crystal; space group; case; method; remark; result
Mn1 Rb3 S8 Sc3; R-3m; -; r2SCAN+rVV10 shifted to the HSE06 gap; -; "long-wavelength index of refraction 2.49; electronic dielectric constant 6.22; n at 589 nm 2.65; Δn (long-wavelength limit) 0.304; double refraction for 589 nm light 0.398; direct absorption onset at α = 1 μm⁻¹ 1.51 eV"
Al1 Ca1 Lu1 O4; Pnma; site: Lu; r2SCAN+U ΔSCF, scaled to measurement; -; estimated E_abs (Ce³⁺, lowest 4f→5d) 3.13 eV
Ca3 O32 P8 Sn1 V4; Cm; -; r2SCAN+U; -; compression modulus 73 GPa
Ca1 Mg1 Se2; R-3m; praseodymium dopant on a calcium site; hybrid DFT (HSE06); "further charges may be stable; 4f levels left out"; "E(+1/0) - E_VBM 2.92 eV; E_CBM - E(+1/0) 0.44 eV; E(0/-1) - E_VBM 3.30 eV; E_CBM - E(0/-1) 0.06 eV"
F6 Li1 Mo1 Tl2; Fm-3m; -; r2SCAN+U; -; "Pugh ratio (K/G) 2.87; longitudinal sound velocity 3.28 km/s; shear sound velocity 1.60 km/s; mean sound velocity vm 1.79 km/s; Debye temperature 219 K; κL,min 0.60 W/m-K"
La10Si3Sb3; P-62m; -; DFT (r2SCAN); -; "magnetic ordering (Curie) temperature 291 K; mean-field ordering temperature 554 K; Curie–Weiss temperature 503 K; energy span of the magnon dispersion 988 meV"
La4 Sc1; R-3m; at 1.5 GPa; DFT (r2SCAN); -; lowest ω_opt(Γ) (< 0 if imaginary) 23.22 1/cm
Rb2LiGaF6; Fm-3m; element: Li; r2SCAN, harmonic; -; single-axis r.m.s. atomic displacement √⟨u²⟩ of Li at T = 298 K (r2SCAN meta-GGA) 0.220 angstrom